We ran DFT-r2SCAN on Rh2ZnSn2 (space group P4/mbm) and found that its plasma frequency is 3.87 eV, its rms Fermi velocity is 6.41 ×10⁵ m/s, its resistivity times mean free path is 22.4 ×10⁻¹⁶ Ω m², its lowest plasma frequency is 3.49 eV, its highest plasma frequency is 4.53 eV and its resistivity times mean free path along best axis is 16.5 ×10⁻¹⁶ Ω m².

We ran DFT-r2SCAN on a complex of a substitutional nitrogen impurity at the oxygen site and a substitutional silicon impurity at the germanium site in α-quartz GeO2 (space group #152) and found that its binding energy (positive if they attract) (N_O(+1) + Si_Ge(0) → N_O–Si_Ge(+1)) is -0.12 eV, its binding energy (positive if they attract) (N_O(0) + Si_Ge(0) → N_O–Si_Ge(0)) is -0.29 eV and its binding energy (positive if they attract) (N_O(-1) + Si_Ge(0) → N_O–Si_Ge(-1)) is -0.42 eV.

We ran r²SCAN with HSE06 band edges on substitutional nickel in diamond cubic Si (in the growth that favours it most) (remark: further charges may be stable) and found that its formation energy with Fermi level in mid gap is 2.65 eV.

When IrHgRbF6 (space group #149) is calculated with r²SCAN shifted to the HSE06 gap, the refractive index at long wavelengths is 1.73, the electronic permittivity is 3.01, the refractive index at 589 nm is 2.00, the birefringence at long wavelengths is 0.296, the birefringence at 589 nm is 0.636 and the onset of direct absorption at 1 per μm is 2.30 eV.

We ran DFT-HSE06 on HfPt5Al (space group P4/mmm) and found that its density of states within about 0.4 eV of the Fermi level is 0.238 states/eV per atom.

When Ga4GeSb2Se (space group #82) is calculated with r²SCAN+rVV10, the volume is 25.9 Å³/atom.

When WOSe (space group Pbca) is calculated with r²SCAN+rVV10, the volume is 16.0 Å³/atom.

When Cu2TiZr (space group #225) is calculated with DFT-r2SCAN, the wavelength (dip in reflectance) is 510 nm and the reflectance (dip in reflectance) is 35 %.

We ran DFT-r2SCAN on Ti4TaC4 (space group I4/m) and found that its calculated band gap with spin-orbit coupling is 0.00 eV.

When BaPdAs2 (space group Cmcm) is calculated with DFT-r2SCAN, the plasma frequency is 3.73 eV, the rms Fermi velocity is 6.55 ×10⁵ m/s, the resistivity times mean free path is 24.5 ×10⁻¹⁶ Ω m², the lowest plasma frequency is 2.05 eV, the highest plasma frequency is 4.76 eV and the resistivity times mean free path along best axis is 16.1 ×10⁻¹⁶ Ω m².

We ran r²SCAN+rVV10 on low-pressure Mg3BN3(10-10) covered by C49 ZrSi2(021) (remark: this method failed a lab check: work of separation) and found that its work of separation is 1.44 J/m².

We ran DFT-r2SCAN on RbNbO(P2O7) (space group P21/c) and found that its bulk over shear modulus is 1.66, its longitudinal sound speed is 4.36 km/s, its transverse sound speed is 2.52 km/s, its mean sound speed is 2.80 km/s, its Debye temperature is 333 K and its minimum lattice thermal conductivity is 0.84 W/(m K).

When the tellurium vacancy in 2H-MoTe2 (in the growth that favours it most) is calculated with r²SCAN+rVV10 with HSE06 band edges, the formation energy with Fermi level at valence band top (charge 0) is 2.40 eV, the formation energy with Fermi level at valence band top (charge -1) is 3.26 eV and the formation energy with Fermi level at valence band top (charge -2) is 4.88 eV.

When Bi2Y (space group #62) is calculated with r²SCAN+rVV10, the permittivity at 633 nm (ε1) is 7.8 and the permittivity at 633 nm (ε2) is 29.

We ran DFT-r2SCAN on V2Zn2Cu3CsO10Cl (space group #5) and found that its distance to the next valence band of its spin is 0.01 eV.

We ran r²SCAN + spin-orbit coupling on IrCoFe14 (space group #65) and found that its spin magnetisation is 2.44 T.